Simulation summary

PET-MAD-S 1.6 (machine-learned potential) gives Ge1 Pd1 Ti1 (space group #189) a unit-cell volume (9 atoms) of 139.8 Å³. PET-MAD-S 1.6 (machine-learned potential) gives Hf3 Se8 Sn1 (space group #81) a unit-cell volume of 397.1 Å³ and a number of formula units Z of 1. DFT (PBE) gives rutile WO2 (space group P42/mnm) a unit-cell volume (6 atoms) of 67.70 Å³ and a volume per atom of 11.28 Å³. MACE-MPA-0 (machine-learned potential) gives Bi2 Ca1 Li4 (space group #12) a unit-cell volume (14 atoms) of 324.4 Å³. r2SCAN+U gives Cs5CuNi2Al2O10 (space group P1) a unit-cell volume (20 atoms) of 418.4 Å³. r2SCAN meta-GGA gives CoNi2Zn (space group P4/mmm) a unit-cell volume (4 atoms) of 44.52 Å³. r2SCAN meta-GGA predicts that Fe1 Ge1 Mn1 (space group #63) (remark: doubtful) has a unit-cell volume (12 atoms) of 156.9 Å³. PBEsol+D3 gives Au2AlGaS4 (space group I222) (remark: doubtful: it relaxed to a cell whose proportions differ from the given one's by over 8%) a unit-cell volume of 310.9 Å³ and a number of atoms in the cell of 16. r2SCAN meta-GGA predicts that Sb1 Zr1 (space group #63) has a unit-cell volume (Z = 12) of 570.7 Å³. r2SCAN meta-GGA predicts that Mg1 Ni1 Ti1 (space group #129) has a unit-cell volume (6 atoms) of 94.02 Å³ and a volume per atom of 15.67 Å³. r2SCAN+D4 gives C<sub>18</sub>H<sub>10</sub>Cl<sub>2</sub>O<sub>2</sub>S<sub>2</sub> (space group #14) a unit-cell volume of 753.6 Å³, a number of formula units Z of 2 and a volume per atom of 11.08 Å³. SevenNet-0 (machine-learned potential) predicts that Al2 As1 In3 P4 (space group #8) has a unit-cell volume of 489.7 Å³, a number of formula units Z of 2 and a volume per atom of 24.49 Å³. r2SCAN meta-GGA gives Al1 Li1 O5 Ta2 (space group #188) a unit-cell volume (Z = 6) of 563.2 Å³. MACE-MPA-0 (machine-learned potential) predicts that Pb2SnZnSe4 (space group Pm) has a unit-cell volume (8 atoms) of 262.4 Å³. r2SCAN meta-GGA gives Ga2 Ge1 N4 Sr1 (space group #9) a unit-cell volume (160 atoms) of 2080 Å³. r2SCAN+rVV10 gives S1 Se4 Zn5 (space group #82) a unit-cell volume of 435.4 Å³, a number of formula units Z of 2 and a volume per atom of 21.77 Å³.